Crystal & Space group & Method & Remark & Formation energy [eV per atom] \\
\hline
monoclinic Ag2MgSiTeSe3 & No. 9 & LAK & doubtful: it includes the strain energy of another functional's geometry & -0.3 \\